crystal  symmetry  case  functional  result
CrNbCN  R3m  (11-20) surface, 6.1 Å film  DFT (PBEsol)  mean nearest-neighbour distance 1.898 angstrom; z_max − z_min of the slab's atomic positions 4.662 angstrom; shortest nearest-neighbor distance 1.780 angstrom
rhombohedral Na₂SrBe₂F₈  R-3m  +3.6% [11-20]/[1-100] shear strain  hybrid DFT (HSE06)  mean nearest-neighbour distance 1.750 angstrom; shortest bond length from Na to its first coordination sphere 2.365 angstrom; longest Na bond length in the first coordination shell 3.062 angstrom
trigonal AlBP₂  P3m1  +2% [11-20] uniaxial strain, lateral dimensions fixed  DFT (r2SCAN)  mean nearest-neighbour distance 2.092 angstrom; shortest bond length from Al to its first coordination sphere 2.269 angstrom; longest Al bond length in the first coordination shell 2.381 angstrom